Computed values

| formula | space group | case | method | result |
|---|---|---|---|---|
| alpha-SrSiO3 | C2/c, #15 | - | r2SCAN meta-GGA | square root of the a-axis mean-square displacement of O at 298 K 0.096 angstrom; b-axis RMS displacement of O at 298 K 0.097 angstrom; u_rms,∥c(O, 298 K) 0.091 angstrom |
| MnSe2 | Cmce, #64 | - | r2SCAN+rVV10 | interband contribution to ε2 at 3 eV 11; interband contribution to ε2 at 5 eV 5.4 |
| La6MoO12 | R-3, #148 | -0.75% biaxial strain in the (10-10) plane | HSE06 hybrid DFT | calculated Eg^dir 3.732 eV |
| Ba2As3O6Br | P21/m | - | r2SCAN shifted to the HSE06 gap | refractive index in the long-wavelength limit 1.85; electronic dielectric constant 3.42; real part of the complex refractive index at 589 nm 1.89; long-wavelength birefringence 0.055; birefringence at 589 nm 0.060; Abbe value 31 |
| PtSnTe3S | P3m1 | - | r2SCAN+D3(BJ) | lowest q = 0 optical phonon frequency ν_opt (minus sign if imaginary) 28.01 cm⁻¹ |
| Y8InS4 | I4/m, #87 | - | r2SCAN+rVV10 | interband contribution to ε2 at 3 eV 7.8; interband contribution to ε2 at 5 eV 5.3 |
| Mg3PoO6 | R-3 | - | r2SCAN meta-GGA | electron density-of-states effective mass 0.49 m_e; electron effective density of states (Nc) at 300 K 8.5e+18 per cm³; energy distance from the lowest conduction band to the next 1.03 eV; valence-band hole effective mass 4.8 m_e; hole DOS mass mdh 11 m_e; effective valence band density of states (300 K) 9.5e+20 per cm³ |
| low-BaSi2O5(100)/cubic BP(110) interface | - | - | r2SCAN+rVV10 with HSE06 band edges | valence band lineup (BaSi2O5 measured from BP) -0.67 eV; conduction band lineup (BaSi2O5 measured from BP) 4.06 eV |
| TaMnNi2 | I4/mmm, #139 | - | r2SCAN meta-GGA | unit cell dimension a 3.679 angstrom; c 7.498 angstrom; D_calc 11.56 g/cm³; average nearest-neighbor distance ⟨dNN⟩ 2.601 angstrom; avg. distance from Ta to its 12 NNs 2.618 angstrom |
| SrMg3Rh2 | P6/mmm, #191 | - | r2SCAN meta-GGA | wavelength of the reflectance dip 440 nm; dip reflectance 49 % |
| Cs3Mn2SnBr9 | P-3m1, #164 | - | r2SCAN+U+rVV10 | size of the spin moment per manganese atom with spin-orbit interaction included 4.52 μ_B |
| MgRuAl | I4mm, #107 | - | r2SCAN meta-GGA | interband contribution to ε2 at 3 eV 11; interband contribution to ε2 at 5 eV 12 |
| K2LiTiP2 | Ibam, #72 | - | HSE06 hybrid DFT | calculated energy gap 1.56 eV |
| Cd2SnO4 | Pbam | - | r2SCAN meta-GGA | elastic tensor component C11 276 GPa; elastic tensor component C12 132 GPa; elastic tensor component C13 98.8 GPa; elastic tensor component C22 188 GPa; elastic tensor component C23 108 GPa; elastic tensor component C33 281 GPa |
| C10H22MgO2 | C2/c, #15 | - | r2SCAN+rVV10 | bulk modulus 13 GPa |
| Ca2OS | R-3m | - | PET-OMat-S (machine-learned potential) | lowest q = 0 optical phonon frequency ν_opt (minus sign if imaginary) 153.2 cm⁻¹; average κL at 300 K 3.882 W/m-K; κL (⊥ c, 300 K) 3.358 W/m-K; κL along the c axis at 300 K 4.930 W/m-K; mean phonon thermal conductivity κph at 300 K, excluding phonon-isotope scattering 3.917 W/m-K |